{"compound": "monoclinic La5STe5", "space_group": "C2/m", "method": "r2SCAN+rVV10", "states at the Fermi level [per eV per atom]": 0.46}
{"compound": "orthorhombic Ba2Ga5Zn3", "space_group": "Ibam", "method": "r²SCAN", "states at the Fermi level [per eV per atom]": 0.35}